Computed values

Q: What does hybrid DFT (HSE06) give for B-site Co in h-BN?
A: The zero phonon line (electron capture at charge +1) is 4.37 eV, the relaxation energy (electron capture at charge +1) is 0.43 eV, the mean phonon energy (electron capture at charge +1) is 115 meV, the lower bound on the Huang Rhys factor (electron capture at charge +1) is 3.7, the classical barrier to nonradiative capture (electron capture at charge +1) is 9.13 eV and the emission peak if radiative (electron capture at charge +1) is 3.94 eV.

Q: What does r²SCAN with HSE06 band edges give for a S vacancy defect in Cu2MgSiSe3S (Cm)?
A: The zero phonon line (electron capture at charge +2) is 1.27 eV, the relaxation energy (electron capture at charge +2) is 0.23 eV, the mean phonon energy (electron capture at charge +2) is 31 meV, the lower bound on the Huang Rhys factor (electron capture at charge +2) is 7.2, the classical barrier to nonradiative capture (electron capture at charge +2) is 1.21 eV and the emission peak if radiative (electron capture at charge +2) is 1.04 eV.

Task: estimate the r²SCAN+rVV10 with HSE06 band edges result for Zn on the Te site in ZnTe (P6_3mc) (Wyckoff site 2b, x = 1/3, y = 2/3, z = 0.22).
Answer: zero phonon line (hole capture at charge -1) 1.41 eV, relaxation energy (hole capture at charge -1) 0.38 eV, mean phonon energy (hole capture at charge -1) 16 meV, classical barrier to nonradiative capture (hole capture at charge -1) 0.70 eV, emission peak if radiative (hole capture at charge -1) 1.03 eV and emission width at 300 K (hole capture at charge -1) 0.33 eV

Task: estimate the r²SCAN with HSE06 band edges result for Ti on Sr's site in SrTiO3 (R-3c) (remark: further charges may be stable; By its imaginary polar vibration the perfect crystal would distort at 0 K, and these numbers are for the undistorted form).
Answer: zero phonon line (hole capture at charge +1) 2.70 eV, relaxation energy (hole capture at charge +1) 0.85 eV, mean phonon energy (hole capture at charge +1) 66 meV, lower bound on the Huang Rhys factor (hole capture at charge +1) 13.0, classical barrier to nonradiative capture (hole capture at charge +1) 1.00 eV and emission peak if radiative (hole capture at charge +1) 1.85 eV

Q: What does r²SCAN with HSE06 band edges give for Fe in an interstitial position in Si2(CN2)N2 (Aea2)?
A: The zero phonon line (hole capture at charge 0) is 3.09 eV, the relaxation energy (hole capture at charge 0) is 1.16 eV, the mean phonon energy (hole capture at charge 0) is 81 meV, the classical barrier to nonradiative capture (hole capture at charge 0) is 0.80 eV, the emission peak if radiative (hole capture at charge 0) is 1.93 eV and the emission width at 300 K (hole capture at charge 0) is 0.75 eV.

Task: estimate the r²SCAN with HSE06 band edges result for a Mg vacancy defect in Mg2InPN4 (Pmn2_1).
Answer: zero phonon line (electron capture at charge -1) 1.47 eV, relaxation energy (electron capture at charge -1) 0.74 eV, mean phonon energy (electron capture at charge -1) 75 meV, lower bound on the Huang Rhys factor (electron capture at charge -1) 9.8, classical barrier to nonradiative capture (electron capture at charge -1) 0.18 eV and emission peak if radiative (electron capture at charge -1) 0.74 eV

Task: estimate the r²SCAN with HSE06 band edges result for Zr-site Fe in Sr2ZrO4 (Pbam) (remark: further charges may be stable).
Answer: zero phonon line (electron capture at charge 0) 3.08 eV, relaxation energy (electron capture at charge 0) 1.25 eV, mean phonon energy (electron capture at charge 0) 75 meV, emission peak if radiative (electron capture at charge 0) 1.83 eV and emission width at 300 K (electron capture at charge 0) 0.76 eV

Task: estimate the r²SCAN with HSE06 band edges result for Na on Ga's site in Na8Ga2O7 (P21/c) (site 4e at 0.19 0.72 0.15) (remark: further charges may be stable).
Answer: zero phonon line (hole capture at charge -2) 2.35 eV, relaxation energy (hole capture at charge -2) 0.72 eV, mean phonon energy (hole capture at charge -2) 40 meV, lower bound on the Huang Rhys factor (hole capture at charge -2) 17.9, classical barrier to nonradiative capture (hole capture at charge -2) 0.92 eV and emission peak if radiative (hole capture at charge -2) 1.63 eV

Task: estimate the r²SCAN with HSE06 band edges result for an O vacancy defect in Sr3WO6 (P2_1/c) (Wyckoff position 4e at (0.39, 0.05, 0.28)) (remark: further charges may be stable; From another starting structure this defect rearranged the whole cell, so a lower form exists, its energies are upper limits, and its levels may be wrong).
Answer: zero phonon line (hole capture at charge +1) 3.50 eV, mean phonon energy (hole capture at charge +1) 49 meV and emission peak if radiative (hole capture at charge +1) 2.16 eV

Q: What does r²SCAN with HSE06 band edges give for O-site F in benitoite-type KMgP3O9 (at fractional coordinates (0.07, 0.41, 0.12), position 12l)?
A: The zero phonon line (hole capture at charge -1) is 4.04 eV, the relaxation energy (hole capture at charge -1) is 1.99 eV, the mean phonon energy (hole capture at charge -1) is 62 meV, the lower bound on the Huang Rhys factor (hole capture at charge -1) is 32.0, the classical barrier to nonradiative capture (hole capture at charge -1) is 0.52 eV and the emission peak if radiative (hole capture at charge -1) is 2.04 eV.

Task: estimate the r²SCAN with HSE06 band edges result for S vacancy in K3VO3S (P21/m) (remark: further charges may be stable).
Answer: zero phonon line (hole capture at charge 0) 2.49 eV, relaxation energy (hole capture at charge 0) 0.68 eV, mean phonon energy (hole capture at charge 0) 55 meV and emission peak if radiative (hole capture at charge 0) 1.81 eV

Q: What does r²SCAN+rVV10 with HSE06 band edges give for H in an interstitial position in Nb2Se9 (P-1)?
A: The zero phonon line (electron capture at charge 0) is 0.89 eV, the relaxation energy (electron capture at charge 0) is 0.21 eV, the mean phonon energy (electron capture at charge 0) is 64 meV, the classical barrier to nonradiative capture (electron capture at charge 0) is 0.54 eV, the emission peak if radiative (electron capture at charge 0) is 0.68 eV and the emission width at 300 K (electron capture at charge 0) is 0.30 eV.